Within PBE0, Tl4Si5O12 (C2/c, no. 15) is found to have a total magnetization per formula unit of 0.00 Bohr magnetons.
Within r2SCAN meta-GGA, CaMn2Bi2 (P21/m, no. 11) is found to have a magnetic moment of 0.00 μB per formula unit.
ZnZrN2 (P63mc, no. 186) was studied in r²SCAN+rVV10, where its magnetic moment equals 0.00 μB/formula unit.
K2FeCl2F2 (C2/m, no. 12) was studied in r²SCAN+U, where its total magnetic moment equals 4.00 μB per formula unit.
SrAlH4I (P-1, no. 2) was studied in r2SCAN meta-GGA, where its total magnetic moment equals 0.00 μB per formula unit.
Nb2Co2NiPtSi4 (C222, no. 21) was studied in DFT (PBE), where its total magnetization per formula unit equals 0.41 Bohr magnetons.
In26IrN27 (F-43m) was studied in r²SCANh, where its net magnetic moment equals 0.00 μB per formula unit.
Within WC, LaVZn2 (P4/mmm, no. 123) (remark: not the ground state) is found to have a total magnetic moment per formula unit of 1.76 μB.
Within r²SCAN+U, Lu2Co(SO4)2(TeO3)2 (P-1, no. 2) is found to have a total magnetic moment of 3.00 μB per formula unit.
B2 TiCu was studied in AM05, where its magnetic moment per formula unit equals 0.24 μB.
Within r²SCAN+rVV10, Sc5Cl8 (C2/m, no. 12) is found to have a total spin moment of 0.00 μB per formula unit.
Ba3Pd2Bi3 (Cmcm, no. 63) was studied in r²SCAN+rVV10, where its magnetic moment per formula unit equals 0.00 μB.
Within r2SCAN meta-GGA, La3Co2In4 (P-6, no. 174) is found to have a total magnetic moment of 0.00 μB per formula unit.
Lu4Zr3O12 (P-1, no. 2) was studied in r2SCAN meta-GGA, where its net moment per formula unit equals 0.00 μB.
Within r²SCAN+rVV10, Ba2CaF6 (P21/c, no. 14) is found to have a magnetic moment per formula unit of 0.00 μB.
Within DFT (PBE), YMnAs2 (P4/nmm, no. 129) (remark: another spin order may be lower) is found to have a magnetic moment per formula unit of 1.87 μB.